Computed values

| Formula | Space group | Method | Remark | Net moment per formula unit [μB] |
|---|---|---|---|---|
| ScTiMn4 | F-43m | r2SCAN meta-GGA | doubtful; another spin order may be lower | 10.35 |